| Compound | Space group | Functional | Result |
|---|---|---|---|
| ScGeTe3 | No. 11 | r²SCAN+rVV10 | interband ε2 at 3 eV 11; interband ε2 at 5 eV 10 |
| Ca3Zn3In8 intermetallic | No. 71 | DFT-r2SCAN | interband ε2 at 3 eV 12; interband ε2 at 5 eV 3.8 |
| SrRh2SiP | No. 107 | DFT-r2SCAN | interband ε2 at 3 eV 11; interband ε2 at 5 eV 6.3 |
| scandium indium tin nitride (Sc4InSnN2) | No. 187 | DFT-r2SCAN | interband ε2 at 0.5 eV 34; interband ε2 at 0.75 eV 27; interband ε2 at 1 eV 28; interband ε2 at 1.25 eV 34; interband ε2 at 1.5 eV 18; interband ε2 at 2 eV 12 |
| Ca2Zn5Al3 | Ibam | DFT-r2SCAN | interband ε2 at 0.5 eV 51; interband ε2 at 0.75 eV 26; interband ε2 at 1 eV 19; interband ε2 at 1.25 eV 16; interband ε2 at 1.5 eV 18; interband ε2 at 2 eV 14 |
| Y3Pd2Ga7 intermetallic | No. 65 | DFT-r2SCAN | interband ε2 at 3 eV 9.8; interband ε2 at 5 eV 8.8 |
| Pd3CuAu4 intermetallic | No. 12 | DFT-r2SCAN | interband ε2 at 0.5 eV 38; interband ε2 at 0.75 eV 22; interband ε2 at 1 eV 23; interband ε2 at 1.25 eV 22; interband ε2 at 1.5 eV 20; interband ε2 at 2 eV 15 |
| Sc6Cu5Ag intermetallic | No. 65 | DFT-r2SCAN | interband ε2 at 3 eV 8.3; interband ε2 at 5 eV 8.1 |
| TiCoPdGa intermetallic | No. 216 | DFT-r2SCAN | interband ε2 at 0.5 eV 8.5; interband ε2 at 0.75 eV 31; interband ε2 at 1 eV 32; interband ε2 at 1.25 eV 21; interband ε2 at 1.5 eV 20; interband ε2 at 2 eV 19 |
| barium iridium silver germanide (BaIrAgGe) | No. 129 | DFT-r2SCAN | interband ε2 at 3 eV 7.1; interband ε2 at 5 eV 5.3 |
| YSc2Sn intermetallic | No. 123 | DFT-r2SCAN | interband ε2 at 3 eV 8.8; interband ε2 at 5 eV 12 |
| Sr2Mg3Zn intermetallic | No. 166 | DFT-r2SCAN | interband ε2 at 0.5 eV 73; interband ε2 at 0.75 eV 55; interband ε2 at 1 eV 34; interband ε2 at 1.25 eV 21; interband ε2 at 1.5 eV 15; interband ε2 at 2 eV 6.2 |
| Ba4PtAg | P4/mmm | DFT-r2SCAN | interband ε2 at 0.5 eV 39; interband ε2 at 0.75 eV 29; interband ε2 at 1 eV 30; interband ε2 at 1.25 eV 23; interband ε2 at 1.5 eV 10; interband ε2 at 2 eV 3.4 |
| Pd4CuAg | P4/mmm | DFT-r2SCAN | interband ε2 at 3 eV 9.6; interband ε2 at 5 eV 5.3 |
| Ca3Ag2Ga9 intermetallic | No. 71 | DFT-r2SCAN | interband ε2 at 3 eV 18; interband ε2 at 5 eV 5.1 |
| TaNbPt14 | P4/mmm | DFT-r2SCAN | interband ε2 at 0.5 eV 89; interband ε2 at 0.75 eV 65; interband ε2 at 1 eV 42; interband ε2 at 1.25 eV 52; interband ε2 at 1.5 eV 66; interband ε2 at 2 eV 35 |